First-principles data

PBEsol+DMFT predicts that La2NiSi (R3m) has an electronic specific-heat coefficient γ of 7.528 mJ/(mol K²). PBEsol+DMFT predicts that Fe₆Mn (C2/m) (+3% [010] uniaxial strain, lateral dimensions fixed) (remark: not the ground state) has an electronic specific-heat coefficient γ of 59.150 mJ/(mol K²). PBEsol+DMFT predicts that Y2PdAg (Fm-3m) has an electronic specific-heat coefficient γ of 7.684 mJ/(mol K²). PBEsol+DMFT gives PdPtSe₂ (Pmmm) (same cell size and shape as PdPtS₂) an electronic specific-heat coefficient γ of 0.384 mJ/(mol K²). PBEsol+DMFT gives Co₄GaSe₈ (001) (F4̄3m) (film thickness 5.0 Å) an electronic specific-heat coefficient γ of 53.52 mJ/(mol K²). PBEsol+DMFT predicts that SnNi5 (P-62m) has an electronic specific-heat coefficient γ of 25.254 mJ/(mol K²). PBEsol+DMFT predicts that W8CoNi (P4/m) (1 + 1 superlattice) has an electronic specific-heat coefficient γ of 50.33 mJ/(mol K²). PBEsol+DMFT predicts that TaTiW₂ (P4/mmm) (1/1 superlattice) has an electronic specific-heat coefficient γ of 13.164 mJ/(mol K²). PBEsol+DMFT gives Fe2WCSn (P4/mmm) an electronic specific-heat coefficient γ of 104.55 mJ/(mol K²). PBEsol+DMFT predicts that a (0001) film of Li2NiO2 (about 10 Å thick, with Cu for the outermost Li) has an electronic specific-heat coefficient γ of 14.010 mJ/(mol K²). PBEsol+DMFT gives GeNbSi₃W (P4/mmm) an electronic specific-heat coefficient γ of 3.426 mJ/(mol K²). PBEsol+DMFT gives Ti2PtAl3 (Cmmm) (+3% shear strain between [100] and [010]) an electronic specific-heat coefficient γ of 12.864 mJ/(mol K²). Experiment gives Si2V (P6222) a Sommerfeld coefficient of 6.06 mJ/(mol K²) (low-temperature specific heat). PBEsol+DMFT predicts that hexagonal Si₂V has an electronic specific-heat coefficient γ of 6.960 mJ/(mol K²). PBEsol+DMFT predicts that AsNi₅Te₂ (I4/mmm) has an electronic specific-heat coefficient γ of 16.272 mJ/(mol K²). PBEsol+DMFT gives the (110) surface of CoNi4 (I4/m) (7.8 Å film) an electronic specific-heat coefficient γ of 130.85 mJ/(mol K²). PBEsol+DMFT gives Cr₃Sn (Pm3̄n) an electronic specific-heat coefficient γ of 12.988 mJ/(mol K²). PBEsol+DMFT predicts that Cd₂Fe₂Ge₂N (C2/m) has an electronic specific-heat coefficient γ of 8.078 mJ/(mol K²). PBEsol+DMFT predicts that CoGeLaN (P4/nmm) has an electronic specific-heat coefficient γ of 4.892 mJ/(mol K²). PBEsol+DMFT gives ScMnH5 (C2/c) an electronic specific-heat coefficient γ of 8.043 mJ/(mol K²). PBEsol+DMFT predicts that MgRh2In (Fm-3m) has an electronic specific-heat coefficient γ of 3.628 mJ/(mol K²). PBEsol+DMFT predicts that NbMoCo4 (P-3m1) has an electronic specific-heat coefficient γ of 33.948 mJ/(mol K²). PBEsol+DMFT gives As₄CoZr₂ (P4̄m2) an electronic specific-heat coefficient γ of 10.990 mJ/(mol K²). PBEsol+DMFT predicts that MnCu4S5 (I-4) (-2% biaxial strain in the (001) plane) has an electronic specific-heat coefficient γ of 22.08 mJ/(mol K²). PBEsol+DMFT gives Bi₈CoRh₂Zn (I4/mmm) an electronic specific-heat coefficient γ of 18.84 mJ/(mol K²). PBEsol+DMFT predicts that C₂N₃Ta₂Ti₃ (P3m1) has an electronic specific-heat coefficient γ of 20.82 mJ/(mol K²). PBEsol+DMFT gives N₃NbVZr (Cm) an electronic specific-heat coefficient γ of 9.636 mJ/(mol K²). Experiment gives unstrained BCo (Pnma) a Sommerfeld coefficient of 0.66 mJ/(mol K²). PBEsol+DMFT predicts that BCo (P6₃/mmc) (same cell size and shape as IrB) has an electronic specific-heat coefficient γ of 2.294 mJ/(mol K²). In the lab, unstrained Nb3Si (A15, Pm-3n) shows a Sommerfeld coefficient of 24 mJ/(mol K²). PBEsol+DMFT predicts that A15 Nb₃Si ((111) in-plane biaxial strain of +2.4%, no out-of-plane cell relaxation) has an electronic specific-heat coefficient γ of 14.760 mJ/(mol K²). PBEsol+DMFT gives rutile O₂V an electronic specific-heat coefficient γ of 21.690 mJ/(mol K²). PBEsol+DMFT predicts that B19 PdTi ([001]–[100] shear strain: +3.38%) has an electronic specific-heat coefficient γ of 6.966 mJ/(mol K²). PBEsol+DMFT predicts that MgTaNi2 (P4/mmm) has an electronic specific-heat coefficient γ of 5.200 mJ/(mol K²). PBEsol+DMFT predicts that FeRu₂ (P2₁/m) has an electronic specific-heat coefficient γ of 16.791 mJ/(mol K²).